| Compound | Symmetry | Case | Functional | Trap level Et − Ev (1+/0) [eV] | Trap depth Ec − Et (1+/0) [eV] | Trap level Et − Ev (0/1−) [eV] | Trap depth Ec − Et (0/1−) [eV] |
|---|---|---|---|---|---|---|---|
| Ge₄Se₉ | Pca2₁ | selenium-site fluorine, 4a (0.15, 0.34, 0.48) | r²SCAN+rVV10 with HSE06 band edges | 0.97 | 1.30 | 1.04 | 1.23 |